Calculated properties

Calculations on orthorhombic RbSc3O5 (space group Pnma) with r2SCAN shifted to the HSE06 gap yield an onset of direct absorption at 1 per μm of 6.11 eV, a theoretical onset above band gap of 0.49 eV, an onset of direct absorption at 10 per μm of 6.39 eV, a direct absorption at 589 nm of 0.00 per μm and an efficiency of an ideal solar cell 0.5 μm thick by direct absorption of 0.0 %.
With r2SCAN shifted to the HSE06 gap, we obtain for monoclinic PrNb3O9 (space group P21/c) (remark: 4f levels left out) an onset of direct absorption at 1 per μm of 4.65 eV, a theoretical onset above band gap of 0.18 eV, an onset of direct absorption at 10 per μm of 4.84 eV, a direct absorption at 589 nm of 0.00 per μm and an efficiency of an ideal solar cell 0.5 μm thick by direct absorption of 0.0 %.
With r2SCAN shifted to the HSE06 gap, we obtain for Na2PbZnF8 (space group Cmmm) an onset of direct absorption at 1 per μm of 4.64 eV, a theoretical onset above band gap of 0.44 eV, an onset of direct absorption at 10 per μm of 4.98 eV, a direct absorption at 589 nm of 0.00 per μm and an efficiency of an ideal solar cell 0.5 μm thick by direct absorption of 0.0 %.
With r2SCAN+rVV10 shifted to the HSE06 gap, we obtain for rhombohedral KBe2PuCl8 (space group R-3) an onset of direct absorption at 1 per μm of 4.87 eV, a theoretical onset above band gap of 1.26 eV, an onset of direct absorption at 10 per μm of 6.14 eV, a direct absorption at 589 nm of 0.00 per μm and an efficiency of an ideal solar cell 0.5 μm thick by direct absorption of 0.2 %.
With r2SCAN+rVV10 shifted to the HSE06 gap, we obtain for KGaZrBr6 (space group P-31c) an onset of direct absorption at 1 per μm of 2.91 eV, a theoretical onset above band gap of 0.00 eV, an onset of direct absorption at 10 per μm of 2.91 eV, a direct absorption at 589 nm of 0.00 per μm and an efficiency of an ideal solar cell 0.5 μm thick by direct absorption of 4.2 %.
With r2SCAN shifted to the HSE06 gap, we obtain for monoclinic YNb(PO4)2(SO4) (space group Cc) an onset of direct absorption at 1 per μm of 4.31 eV, a theoretical onset above band gap of 0.28 eV, an onset of direct absorption at 10 per μm of 4.49 eV, a direct absorption at 589 nm of 0.00 per μm and an efficiency of an ideal solar cell 0.5 μm thick by direct absorption of 0.0 %.
With r2SCAN+rVV10 shifted to the HSE06 gap, we obtain for tetragonal RbAl(NH2)4 (space group P4/n) an onset of direct absorption at 1 per μm of 5.48 eV, a theoretical onset above band gap of 0.69 eV, an onset of direct absorption at 10 per μm of 6.23 eV, a direct absorption at 589 nm of 0.00 per μm and an efficiency of an ideal solar cell 0.5 μm thick by direct absorption of 0.0 %.
Calculations on monoclinic PbGa2PaBr8 (space group P2/m) with r2SCAN+rVV10 shifted to the HSE06 gap yield an onset of direct absorption at 1 per μm of 3.93 eV, a theoretical onset above band gap of 1.01 eV, an onset of direct absorption at 10 per μm of 4.46 eV, a direct absorption at 589 nm of 0.00 per μm and an efficiency of an ideal solar cell 0.5 μm thick by direct absorption of 0.3 %.